Computed values

At the r2SCAN+U+rVV10 level, FeCuO3 in P212121, #19 shows a magnetic moment of 0.00 μB/formula unit.

According to r2SCAN, Sn4Hf5 in P63/mcm, #193 has a total magnetic moment of 0.00 μB/formula unit.

At the PBEsol level, Ga4NiEr in Cmcm, #63 (remark: 4f moments left out) shows a magnetic moment of 0.00 μB per formula unit.

At the r2SCAN level, PrLaS3 in Pnma, #62 (remark: 4f moments left out) shows a net magnetic moment per formula unit of 0.00 μB.

According to PBEsol+SOC, TiNdGe in P4/nmm, #129 has a magnetic moment of 3.88 μB per formula unit.

According to r2SCAN+U, MnKAs2O7 in P-1, #2 has a magnetic moment of 0.00 μB/formula unit.

At the r2SCAN+rVV10 level, SnZnAg2S3 in P4/nmm, #129 shows a total spin moment of 0.00 μB per formula unit.

At the r2SCAN+U level, CoMgO2 in P4/mmm, #123 shows a magnetic moment of 0.00 μB per formula unit.

According to r2SCAN+rVV10, CrAlPtSe4 in P2/m, #10 (remark: the magnetic order is undecided) has a magnetic moment per formula unit of 0.00 μB.

At the r2SCAN level, InGdTeO6 in P312, #149 shows a magnetic moment of 7.00 μB per formula unit.

According to r2SCAN, SmNi2Zn9 in I41/amd (remark: 4f moments left out) has a total magnetic moment of 0.00 μB per formula unit.

At the r2SCAN+U+rVV10 level, RuCrSbO7 in P1, #1 (remark: the magnetic order is undecided) shows a total magnetic moment of 0.00 μB/formula unit.